{"formula": "ZnAl2O4 spinel", "sg": "Fd-3m", "case": "on the r2SCAN structure", "xc": "AFQMC, under hydrostatic pressure", "remark": "in a supercell of 14 atoms, carried to the infinite crystal by the RPA", "K0 [GPa]": 226, "observed": "bulk modulus 207 GPa (spinel, single crystal, 298 K, adiabatic, Brillouin scattering)"}
{"formula": "C6H12N2O4Sn", "sg": "C2/c", "xc": "r²SCAN+rVV10", "K0 [GPa]": 10}
{"formula": "Ge2SeS", "sg": "Pmc21", "xc": "r²SCAN+rVV10", "K0 [GPa]": 30}
{"formula": "Mg2TaN3", "sg": "C2/c", "xc": "r2SCAN", "K0 [GPa]": 207}